Simulation summary

VZn$_2$ in I4/mmm, tetragonal by r2SCAN meta-GGA -> V/N 13.8 A^3/atom
Pd$_2$VZn in P4/mmm, tetragonal by WC -> density of states within about 0.2 eV of the Fermi energy 0.599 states/eV per atom, ⟨v$_F$⟩ 4.179 10⁵ m/s